We ran r²SCAN on Ti2CrGe2 (P4/mbm) and found that its wavelength of the reflectance dip is 700 nm and its reflectance at the dip is 47 %. We ran r²SCAN on ScCu6Ga6 (Immm) and found that its wavelength of the reflectance dip is 520 nm and its reflectance at the dip is 57 %. When ZrAuGaSn (Pmmm) is calculated with r²SCAN, the wavelength of the reflectance dip is 660 nm and the reflectance at the dip is 52 %. We ran r²SCAN on LaMgSi (I4/mmm) and found that its wavelength of the reflectance dip is 720 nm and its reflectance at the dip is 44 %. When Ba2CuZnSn2 (P-6m2) is calculated with r²SCAN, the wavelength of the reflectance dip is 500 nm and the reflectance at the dip is 20 %. When Sr2CeBiO6 (P2_1/c) is calculated with r²SCAN, the wavelength of the reflectance dip is 560 nm and the reflectance at the dip is 10 %. We ran r²SCAN on Ba2Mg4AgIn3 (P-4m2) and found that its wavelength of the reflectance dip is 510 nm and its reflectance at the dip is 44 %. When Ti4FeRh5 (P4/mmm) is calculated with r²SCAN, the wavelength of the reflectance dip is 630 nm and the reflectance at the dip is 48 %. We ran r2SCAN+rVV10 on Ag3BrCl3 (P21/m) and found that its wavelength of the reflectance dip is 550 nm and its reflectance at the dip is 4 %. When V8MoRu2 (C2/m) is calculated with r²SCAN, the wavelength of the reflectance dip is 470 nm and the reflectance at the dip is 58 %. When Sc4ZrPt5 (P4/mmm) is calculated with r²SCAN, the wavelength of the reflectance dip is 430 nm and the reflectance at the dip is 14 %. When Ag5BiSe6 (C2/m) is calculated with r²SCAN, the wavelength of the reflectance dip is 560 nm and the reflectance at the dip is 30 %. When Mo2GeB (P6_3/mmc) is calculated with r²SCAN, the wavelength of the reflectance dip is 510 nm and the reflectance at the dip is 41 %. We ran r²SCAN on Mg2Ir5BeB2 (P4/mbm) and found that its wavelength of the reflectance dip is 510 nm and its reflectance at the dip is 37 %. We ran r2SCAN+rVV10 on Ag4Te2SeS5 (Amm2) and found that its wavelength of the reflectance dip is 580 nm and its reflectance at the dip is 31 %. We ran r²SCAN on Ca2Au6Si3 (P-62m) and found that its wavelength of the reflectance dip is 400 nm and its reflectance at the dip is 35 %. We ran r²SCAN on HgIn (R-3m) and found that its wavelength of the reflectance dip is 560 nm and its reflectance at the dip is 69 %. We ran r²SCAN on PtSc6Se5 (C2/m) and found that its wavelength of the reflectance dip is 400 nm and its reflectance at the dip is 15 %. We ran r²SCAN on Sc2NbRu5B2 (P4/mbm) and found that its wavelength of the reflectance dip is 740 nm and its reflectance at the dip is 43 %. When YRh4ZnAl2 (P4/mmm) is calculated with r²SCAN, the wavelength of the reflectance dip is 670 nm and the reflectance at the dip is 50 %. When CaRh3GaSn (P-6m2) is calculated with r²SCAN, the wavelength of the reflectance dip is 670 nm and the reflectance at the dip is 63 %. When MgCuAgAu (F-43m) is calculated with r²SCAN, the wavelength of the reflectance dip is 450 nm and the reflectance at the dip is 45 %. When Sc3CNS (P-3m1) is calculated with r²SCAN, the wavelength of the reflectance dip is 420 nm and the reflectance at the dip is 25 %. When Cu3In (Pmmn) is calculated with r²SCAN, the wavelength of the reflectance dip is 480 nm and the reflectance at the dip is 38 %. We ran r²SCAN on YScAsSe (R3m) and found that its wavelength of the reflectance dip is 520 nm and its reflectance at the dip is 25 %. When ScMgAuGa (F-43m) is calculated with r²SCAN, the wavelength of the reflectance dip is 540 nm and the reflectance at the dip is 43 %. When RbAuTe (P63/mmc) is calculated with r2SCAN+rVV10, the wavelength of the reflectance dip is 660 nm and the reflectance at the dip is 22 %. When Zr2GaTe (Cmcm) is calculated with r2SCAN+rVV10, the wavelength of the reflectance dip is 410 nm and the reflectance at the dip is 40 %. When Yb2BeSi3 (Fmmm) is calculated with r²SCAN, the wavelength of the reflectance dip is 700 nm and the reflectance at the dip is 40 %. We ran r²SCAN on PdAu3Zn4 (Pmma) and found that its wavelength of the reflectance dip is 490 nm and its reflectance at the dip is 47 %. We ran r2SCAN+rVV10 on Cs2Sc2Sb2S (I4/mmm) and found that its wavelength of the reflectance dip is 660 nm and its reflectance at the dip is 29 %. We ran r²SCAN on ScHf3Ir2 (Pmc2_1) and found that its wavelength of the reflectance dip is 450 nm and its reflectance at the dip is 42 %.